Simulation summary

NbMnPd6 (P4/mmm) by DFT-r2SCAN -> stiffness coefficient c11 262 GPa, stiffness coefficient c12 146 GPa, stiffness coefficient c13 145 GPa, stiffness coefficient c33 252 GPa, stiffness coefficient c44 106 GPa, stiffness coefficient c66 107 GPa